{"compound": "Dy₃NiGaSe₇", "space_group": "#173", "system": "temp. 600 K", "method": "r²SCAN", "median free path (heat carriers) [nm]": 11, "median speed (heat carriers) [km/s]": 1.9, "median lifetime (heat carriers) [ps]": 5.5}
{"compound": "Li2Ni3AsO8", "space_group": "R-3", "system": "at 300 K", "method": "r²SCAN+U", "median free path (heat carriers) [nm]": 78, "median speed (heat carriers) [km/s]": 4.1, "median lifetime (heat carriers) [ps]": 18}
{"compound": "CrTiAsO6", "space_group": "P-31c", "system": "at 600 K", "method": "r²SCAN+U", "median free path (heat carriers) [nm]": 26, "median speed (heat carriers) [km/s]": 4.4, "median lifetime (heat carriers) [ps]": 4.6}
{"compound": "SrPd₄O₈", "space_group": "#166", "system": "temp. 600 K", "method": "r²SCAN", "median free path (heat carriers) [nm]": 9.9, "median speed (heat carriers) [km/s]": 2.7, "median lifetime (heat carriers) [ps]": 3.6}
{"compound": "Sr₂MnSbO₆", "space_group": "#87", "system": "temp. 300 K", "method": "r²SCAN+U", "median free path (heat carriers) [nm]": 19, "median speed (heat carriers) [km/s]": 3.1, "median lifetime (heat carriers) [ps]": 5.8}
{"compound": "Y₄N₂SeS₂", "space_group": "#12", "system": "temp. 600 K", "method": "r²SCAN", "median free path (heat carriers) [nm]": 22, "median speed (heat carriers) [km/s]": 2.9, "median lifetime (heat carriers) [ps]": 6.9}
{"compound": "A15 tungsten", "system": "temp. 300 K", "method": "r²SCAN", "median free path (heat carriers) [nm]": 120, "median speed (heat carriers) [km/s]": 2.3, "median lifetime (heat carriers) [ps]": 51}
{"compound": "Gd2O2Te", "space_group": "I4/mmm", "system": "at 600 K", "method": "r²SCAN", "median free path (heat carriers) [nm]": 2.6, "median speed (heat carriers) [km/s]": 2.4, "median lifetime (heat carriers) [ps]": 1.3}